First-principles data

[rev-vdW-DF2] LaNi2Si2 [I4/mmm]: cell volume V = 162.4 Å³, number of formula units Z = 2
[PBEsol] Cs3F2Br [P-3m1]: volume of the conventional unit cell (6 atoms) = 190.6 Å³